First-principles data

Task: estimate the non-SCC DFTB (tight binding) result for α-quartz SiO2 (-2.4% (0001) biaxial strain).
Answer: strain-induced change in total energy 3.604 meV/atom and average in-plane stress (tensile positive) -2.050 GPa

Q: What does PBEsol give for LaSF (P4/nmm) (-1.5% (001) biaxial strain)?
A: The strain-induced change in total energy is 4.491 meV/atom and the average in-plane stress (tensile positive) is -2.503 GPa.

Task: estimate the PBEsol result for alpha-BeSO4 (+2% biaxial strain parallel to (001), zero out-of-plane strain).
Answer: strain-induced change in total energy 1.205 meV/atom and average in-plane stress (tensile positive) 1.118 GPa

Q: What does PET-OMAD-S (machine-learned potential) give for β-BiPd (+1% biaxial strain parallel to (001), zero out-of-plane strain)?
A: The strain-induced change in total energy is 2.643 meV/atom and the average in-plane stress (tensile positive) is 1.984 GPa.

Q: What does MACE-MPA-0 (machine-learned potential) give for Fe2AlB2 (Cmmm) (-0.8% biaxial strain in the (001) plane)?
A: The strain-induced change in total energy is 1.531 meV/atom and the average in-plane stress (tensile positive) is -3.624 GPa.

Q: What does PBE give for CdHg2ZnS4 (Cm) (+1.5% shear, axes [010] and [100])?
A: The strain-induced change in total energy is 0.233 meV/atom and the shear stress τ is 0.211 GPa.

Task: estimate the PET-OMAD-S (machine-learned potential) result for defect chalcopyrite ZnIn2Se4 (+2% biaxial strain parallel to (001), zero out-of-plane strain).
Answer: strain-induced change in total energy 4.568 meV/atom and average in-plane stress (tensile positive) 1.314 GPa

Task: estimate the MACE-MPA-0 (machine-learned potential) result for InGaNSb (P3m1) (-3% biaxial strain parallel to (0001), zero out-of-plane strain).
Answer: strain-induced change in total energy 15.11 meV/atom and average in-plane stress (tensile positive) -3.784 GPa